First-principles data

With PBEsol+DMFT, we obtain for Ti3Au (P4/mmm) ((001) biaxial strain, ε = +1%) a Sommerfeld coefficient γ of 12.976 mJ/(mol K²). Calculations on brenkite (Ca2(CO3)F2) with r2SCAN, harmonic yield a vibrational contribution to the entropy at 298 K using the r²SCAN functional of 162.4 J/(mol K), a r2SCAN maximum zone-center phonon frequency without the nonanalytic correction of 1534 1/cm, a r2SCAN most negative phonon frequency (0 if no imaginary modes) of 0 1/cm, a r2SCAN wavenumber of the lowest Γ-point optical phonon (negative when imaginary) of 45 1/cm, a r2SCAN phonon frequency averaged over all modes of 435 1/cm and a vibrational zero-point energy at the r²SCAN level of 81.0 meV atom⁻¹. Calculations on D019 Fe3Sn ((0001) biaxial strain, ε = -2.4%) with PBEsol+DMFT yield a Sommerfeld coefficient γ of 151.64 mJ/(mol K²). With r²SCAN, we obtain for Mn2Co2RhPtAl2 (P-4m2) an E_hull of 49 meV atom⁻¹, a cohesion energy of 4.92 eV per atom, a N(EF) of 0.31 per eV per atom, an unrenormalised electronic heat capacity coefficient of 5.76 mJ/(mol K²), a density of 9.33 g/cm3 and a formation energy per atom including spin-orbit coupling of -0.641 eV per atom.